Computed values

Ti3NbSe2 (P4mm, tetragonal) by r2SCAN → bulk modulus 48 GPa
CsNa2F3 (Immm), (010) surface, 4.6 Å film by PBEsol → E_vac − E_VBM 6.4 eV
amorphous Sb26Ge18Se56 by r2SCAN+rVV10 (remark: a learned potential made the glass) → average Born effective charge of Ge 2.31 e, average Born effective charge of Sb 2.43 e, average Born effective charge of Se -1.88 e
Ti3InN2 (P6_3/mmc, hexagonal), neutral In monovacancy, relative to the pure elements, supercell of 48 atoms by r2SCAN → ΔE_f 2.0 eV
RbPb2YCl8 (P2/m, monoclinic) by r2SCAN+rVV10 → hull distance 81 meV/atom, cohesive energy E_c 3.79 eV per atom, crystal density 3.79 g/cc, formation energy per atom including spin-orbit coupling -1.913 eV per atom
CrGeOS (Amm2) by r2SCAN+rVV10 → elastic modulus c44 0.9 GPa, elastic modulus c55 3.1 GPa, elastic modulus c66 29.0 GPa
Na2Li(NH2)3 (P4_2/m, tetragonal) by r2SCAN → elastic modulus c11 62.8 GPa, elastic modulus c12 13.7 GPa, elastic modulus c13 16.0 GPa, elastic modulus c33 42.8 GPa, elastic modulus c44 14.5 GPa, elastic modulus c66 16.3 GPa
SnO2-MgO-WO3 glass (molar ratio 72:15:13) by r2SCAN+rVV10 (remark: a learned potential made the glass) → mass per unit volume 6.226 g/cc, elastic modulus (E) 107.398 GPa, average cation coordination number 5.605, mean bond distance 2.031 Å, formation energy per atom -1.946 eV per atom
Sr3MgPtO6 (R-3c, rhombohedral), self-localized electron by r2SCAN → stabilisation energy of the self-trapped state 1.21 eV, E_c − E_t 2.52 eV, structural distortion energy ΔE_dist 1.31 eV
NaCl-type cerium mononitride, at a temperature of 300 K by r2SCAN → frequency below which phonons contribute 50% of κ_L 83 cm-1, frequency below which phonons contribute 90% of κ_L 191 cm-1
ZnHgTe2 (P3m1, trigonal) by r2SCAN → E_form -0.4 eV per atom
Cs2TcCl2F4 (C2/m, monoclinic) by HSE06 → computed bandgap 3.9 eV
Ti3Ta2C4 (C2/m) by r2SCAN → V/N 12 Å3/atom
Ga2PN (P4/mmm, tetragonal) by PBEsol (remark: doubtful: the cell and its end members may not have kept one structure) → formation energy referenced to the Fm-3m phases of GaN and GaP 399.4 meV/atom
InAl6Sb7 (R3, rhombohedral) by PBEsol → E_form -0.1 eV per atom
CrRuF6 (R-3, rhombohedral) by r2SCAN+U → shear modulus μ 37.9 GPa, elastic modulus (E) 90.2 GPa, ν 0.19, crystal density 4.65 g/cc, hydrostatic bulk modulus 45.5 GPa, universal anisotropy index (5G_V/G_R + K_V/K_R − 6) 3.6
Sc2AuSn (I4/mmm) by r2SCAN → occupation n_5p per Sn atom 3.3, band center ε_5p − E_F of occupied Sn states -2.89 eV
Ti6CoIn2 (P-62m) by r2SCAN + spin-orbit coupling → orbital moment μ_L of Co with magnetisation parallel to [120] 0.002 μB
NaNi(SO4)F (C2/c, monoclinic) by r2SCAN+U → E_form -1.9 eV per atom
TlDy2CuS4 (Cmcm, orthorhombic) by r2SCAN → E_form -1.7 eV per atom
InGaNBi (Pmn2_1, orthorhombic) by PBEsol (remark: doubtful: it relaxed to a cell whose proportions differ from the given one's by over 8%) → frequency of the lowest Γ-point optical mode (negative values denote imaginary frequencies) 22.57 cm-1
PdCo3SiGe3 (Cm, monoclinic), ε_biax = -1.6% in the (100) plane by HISS → electronic DOS in a window of about ±0.2 eV centered on the Fermi energy 0.208 states/eV per atom, elastic strain energy 5.046 meV/atom, mean in-plane stress σ_∥ (positive = tensile) -4.145 GPa
BiAlIrO6 (P-31c, trigonal) by r2SCAN → first-neighbor distance r(Al–O) 1.90 Å, first-neighbor distance r(Ir–O) 1.93 Å, first-neighbor distance r(Bi–O) 2.34 Å
LiTiIrAl (F-43m, cubic), (110) facet by r2SCAN → work function φ 4.2 eV